Calculated properties

Formula  Space group  observed  Theory  Result
N2O3  P2_12_12_1  N2O3 (solid): density 1.782 g/cm³ (78 K)  r2SCAN+rVV10  hull distance 168 meV atom⁻¹; crystal binding energy relative to isolated atoms 3.67 eV atom⁻¹; volumetric mass density 1.91 g/cm3
C28H28N4O2S2  P-1  -  r2SCAN+rVV10  hull distance 204 meV atom⁻¹; crystal binding energy relative to isolated atoms 4.95 eV atom⁻¹; volumetric mass density 1.40 g/cm3
NaTl3In2Cl6  C2/m  -  r2SCAN+rVV10  hull distance 66 meV atom⁻¹; crystal binding energy relative to isolated atoms 3.03 eV atom⁻¹; volumetric mass density 5.17 g/cm3; formation energy E_f calculated with spin–orbit coupling (SOC) -1.204 eV atom⁻¹
LiLaZn2H8  P-3  -  r²SCAN  hull distance 41 meV atom⁻¹; crystal binding energy relative to isolated atoms 2.54 eV atom⁻¹; volumetric mass density 3.60 g/cm3
K2Li2SiO4  P-1  -  r²SCAN  hull distance 0.0 meV atom⁻¹; crystal binding energy relative to isolated atoms 4.74 eV atom⁻¹; volumetric mass density 2.59 g/cm3
LaNpO2Cl2  P4mm  -  r2SCAN+U  hull distance 3 meV atom⁻¹; volumetric mass density 6.91 g/cm3
FeOF3  P-1  -  r2SCAN+U+rVV10  hull distance 64 meV atom⁻¹; volumetric mass density 2.85 g/cm3
fresnoite-type Ba2TiGe2O8  P4bm  density 4.89 g/cm³ (fresnoite type, powder, X-ray)  r²SCAN  hull distance 9 meV atom⁻¹; crystal binding energy relative to isolated atoms 5.71 eV atom⁻¹; volumetric mass density 4.80 g/cm3
C4H17B11  P2_1/m  -  r2SCAN+rVV10  hull distance 67 meV atom⁻¹; crystal binding energy relative to isolated atoms 4.47 eV atom⁻¹; volumetric mass density 1.12 g/cm3
C32H24Cl2Cu2N4O6  P-1  -  r2SCAN+rVV10  hull distance 198 meV atom⁻¹; crystal binding energy relative to isolated atoms 5.23 eV atom⁻¹; volumetric mass density 1.80 g/cm3
Na2MnPuS4  P2/m  -  r²SCAN  hull distance 28 meV atom⁻¹; crystal binding energy relative to isolated atoms 4.08 eV atom⁻¹; volumetric mass density 4.61 g/cm3; formation energy E_f calculated with spin–orbit coupling (SOC) -1.534 eV atom⁻¹
Li3YNp2Se6  C2/m  -  r²SCAN  hull distance 11 meV atom⁻¹; crystal binding energy relative to isolated atoms 4.55 eV atom⁻¹; volumetric mass density 6.05 g/cm3; formation energy E_f calculated with spin–orbit coupling (SOC) -1.785 eV atom⁻¹